According to r2SCAN+DMFT at 600 K with a fixed double counting, paramagnetic, with an assumed rate for phonons, LaCo2AsN (Cmcm) (remark: with mostly assumed scattering) has a ρ_DMFT(600 K) of 105 uOhm cm.
According to r2SCAN+DMFT at 600 K with a fixed double counting, paramagnetic, with an assumed rate for phonons, GaFe3N (R-3m) has a ρ_DMFT(600 K) of 138 uOhm cm and a DFT+DMFT thermopower S(600 K) of 1.1 μV/K.